At the HSE06 hybrid DFT level, BiAl(BO3)2 [C2, monoclinic] shows a theoretical band gap of 5.55 eV.

At the r2SCAN meta-GGA level, YV2Ga4 [I4/mmm, tetragonal] shows a resistivity times mean free path along worst axis of 42.3 ×10⁻¹⁶ Ω m².

According to PET-OMat-S+D3(BJ) (machine-learned potential), a sheet of PtTeSe4 [P-1, triclinic] (2 monolayers) has a cleavage energy of 0.47 J/m².

At the r2SCAN+rVV10 level, Sc2HfTe4 [C2/m] shows a plasma frequency of 1.52 eV, a rms Fermi velocity of 3.36 ×10⁵ m/s, a resistivity times mean free path of 73.2 ×10⁻¹⁶ Ω m², a lowest plasma frequency of 1.44 eV, a highest plasma frequency of 1.60 eV and a resistivity times mean free path along best axis of 66.2 ×10⁻¹⁶ Ω m².

At the HSE06+SOC level, RhAsP [P21/c, monoclinic] shows a undoped Seebeck coefficient (600 K) of 415 μV/K and a undoped Seebeck coefficient (900 K) of 291 μV/K.

At the r2SCAN+rVV10 with HSE06 band edges level, a vacancy on the sulfur sublattice (VS) in Sb2SeS2 [Pnma, orthorhombic] (4c (0.36, 0.25, 0.77)) (remark: By its imaginary polar vibration the perfect crystal would distort at 0 K, and these numbers are for the undistorted form) shows a unpaired electrons (charge +2) of 0.00, a unpaired electrons (charge 0) of 0.00 and a unpaired electrons (charge -1) of 1.

At the DFT (PBEsol) level, Al5NPAs3 [Imm2, orthorhombic] shows a mean electron mass of 0.18 electron masses.

At the HSE06 hybrid DFT level, NbIrCuIn [F-43m, cubic] shows a theoretical band gap of 0.74 eV.

At the rev-vdW-DF2 level, TeP2O6ClF [P3, trigonal] shows a mean electron mass of 1.13 electron masses.

In the lab, unstrained Bi2S3 (orthorhombic, Pnma) shows a band gap of 1.3 eV. According to HSE06+D3(BJ), stibnite-type bismuth trisulfide (-1% [001] uniaxial strain) has a theoretical band gap of 2.01 eV.

According to HSE06 hybrid DFT, CsK2AgO2 [I4/mmm, tetragonal] has a mean electron mass of 0.80 electron masses.

According to r2SCAN+rVV10, Ba2GeN [Pnma, orthorhombic] has a mean Bader charge (Ba) of 1.20 e, a mean Bader charge (Ge) of -0.76 e and a mean Bader charge (N) of -1.65 e.

According to PET-MAD-S 1.6+D3(BJ) (machine-learned potential), Al3GaS4F4 [P3m1] has a shear modulus (Hill average) of 22.26 GPa, a Young's modulus (Hill average) of 55.91 GPa, an elastic constant C11 of 102.8 GPa, an elastic constant C12 of 35.77 GPa, an elastic constant C13 of 17.97 GPa and an elastic constant C33 of 39.39 GPa.

At the DFT (PBEsol) level, a neutral Ba vacancy in Ba2LaCo2TaO8 [P4/mmm] (28-atom cell, from the pure elements) shows a defect formation energy of 5.37 eV.

According to r2SCAN meta-GGA, CaNi2GeP [I4mm, tetragonal] has a shear modulus of 60.6 GPa, a Young's modulus of 153 GPa, a Poisson ratio of 0.26, a density of 5.70 g/cm³, a hydrostatic bulk modulus of 108 GPa and a universal anisotropy index of 0.38.

At the r2SCAN meta-GGA level, a neutral Mg-on-In antisite in MgCu2In [P63/mmc] (32-atom cell) shows a mean outward shift of the defect site's first shell of neighbours of -0.020 Å and a largest shift of a host atom of 0.025 Å.

At the r2SCAN shifted to the HSE06 gap+SOC level, CsTlZnBr4 [P21/m, monoclinic] shows a refractive index at long wavelengths of 1.92, an electronic permittivity of 3.68, a refractive index at 589 nm of 1.98, a birefringence at long wavelengths of 0.052, a birefringence at 589 nm of 0.059 and a Abbe number of 22.

At the r2SCAN meta-GGA level, Sc4Mg3Hf [P4/mmm, tetragonal] shows a states at the Fermi level per eV per atom of its element (Sc 3d) of 1.11 and a states at the Fermi level per eV per atom of its element (Hf 5d) of 0.87.

According to r2SCAN+rVV10, a film of orthorhombic NiSi(001) on rhombohedral LaAlO3(01-12) has a shortest distance across of 1.66 Å.

At the r2SCAN+rVV10 level, Pmc21 AlInN2(010) [wurtzite (10-10)] on Fm-3m CaTe(100) shows a work of separation of 0.851 J/m², a shortest distance across of 2.38 Å and an interface dipole of 0.594 eV.

At the r2SCAN+rVV10 level, glassy Te-Sb-Se (16 at.% Sb and 8 at.% Se, balance Te) (remark: a learned potential made the glass; this method failed its lab check; its conductivities tend to be low) shows a Allen-Feldman thermal conductivity (600 K) of 0.159 W/(m K).

At the r2SCAN+DMFT at 600 K with a fixed double counting, paramagnetic level, CaNiGa2 [Cmcm, orthorhombic] shows a paramagnet's gap by DMFT of 0.0 eV, a mass enhancement by DMFT of 1.09, a largest instantaneous local moment along one axis by DMFT of 0.95 μB and a paramagnet's largest lasting local moment along one axis by DMFT of 0.03 μB.

At the HSE06+D3 level, C3H5AuClN [P21/m, monoclinic] (at 2 GPa) (remark: doubtful: two programs disagree under rVV10) shows a hole mass (harmonic mean over directions) of 2.658 m_e.

According to r2SCAN meta-GGA, InRuSbO6 [P42nm, tetragonal] has a Curie Weiss temperature of -60 K.

At the HSE06+SOC level, holes in Ba2Ta2O7 [Cmcm, orthorhombic] shows a highest power factor over relaxation time (300 K) of 13 ×10¹⁰ W/(m K² s), a highest power factor over relaxation time (600 K) of 28 ×10¹⁰ W/(m K² s) and a highest power factor over relaxation time (900 K) of 36 ×10¹⁰ W/(m K² s).

According to HISS, As2O2Te [I4/mmm, tetragonal] has a lowest optical phonon at the zone centre (negative if imaginary) of -300.7 cm⁻¹.

At the r2SCAN meta-GGA level, AgZrPO5 [C2/c, monoclinic] shows a lowest optical phonon at the zone centre (negative if imaginary) of 34.07 cm⁻¹, a mean electronic relative permittivity of 3.656 and a long-wavelength refractive index (mean over directions) of 1.912.

At the r2SCAN+rVV10 level, glassy Te-Sb-Ge (26 at.% Sb and 5 at.% Ge, balance Te) (remark: a learned potential made the glass) shows a density of 5.855 g/cm³, a Young's modulus of 22.853 GPa, a mean coordination of 2.640, a mean bond length of 2.873 Å and a formation energy of 0.024 eV/atom.

According to r2SCAN meta-GGA, TiNb2Mo [P4/mmm, tetragonal] has an electrons per atom (filled shells, Ti 3d) of 2.8, a band centre from the Fermi level (filled shells, Ti 3d) of -1.16 eV, an electrons per atom (filled shells, Nb 4d) of 4.3, a band centre from the Fermi level (filled shells, Nb 4d) of -1.81 eV, an electrons per atom (filled shells, Mo 4d) of 5.3 and a band centre from the Fermi level (filled shells, Mo 4d) of -2.03 eV.

At the r2SCAN+rVV10 level, the 237Np Mössbauer spectrum of Rb2NpS2Cl2 [I4/mmm] shows an isomer shift against NpAl2 (Np) of -3 mm/s.

According to DFT (PBEsol), CoPd5Pb2Bi2Se4 [C2, monoclinic] (remark: the magnetic order is undecided) has a net moment of 0.00 μB per atom.

According to r2SCAN+rVV10, amorphous Si81Li12B7 oxide (remark: a learned potential made the glass) has a density of 2.25 g/cm³.